Computed values

| crystal | space group | theory | remark | result |
|---|---|---|---|---|
| L12 Ni3Si | - | HSE | - | cell volume 41.47 Å³; number of formula units Z 1; volume per atom 10.37 Å³ |
| CaLaPdGe2 | C2/m | r²SCAN | - | unit-cell volume (Z = 4) 473.8 Å³; volume per atom 23.69 Å³ |
| BaCO3 | Pnma | LDA | - | unit cell volume 286.6 Å³; number of atoms in the cell 20 |
| Cs2Ge2SiO7 | Pmn21 | r²SCAN+rVV10 | - | unit cell volume (Z = 4) 817.4 Å³ |
| Mn3Fe6Si2Ge | Immm | HSEsol | doubtful: the cell isn't fully relaxed | unit cell volume (24 atoms) 302.2 Å³ |
| Ta2MnAu9 | P4/mmm | HSE | doubtful | volume of the unit cell 212.8 Å³; number of atoms in the cell 12; volume per atom 17.74 Å³ |
| InTi4Se8 | F-43m | r²SCAN | - | volume of the conventional unit cell (52 atoms) 1215 Å³ |
| GeCu2O4 | Fddd | CHGNet 0.3.0 (machine-learned potential) | - | cell volume 630.4 Å³; number of atoms in the cell 56 |
| rutile SnO2 | - | GGA-PBE | - | conventional cell volume (Z = 2) 78.12 Å³; volume per atom 13.02 Å³ |
| Ca24Sn3TeO32 | Pm-3m | r²SCANh | - | unit cell volume 864.0 Å³; number of formula units Z 1 |
| Fr2NaLi3P2 | Pm | HSE | - | unit cell volume 220.7 Å³; number of formula units Z 1 |
| Cs2MgCdSb2 | P-4m2 | LDA | - | conventional cell volume 201.2 Å³; number of formula units Z 1 |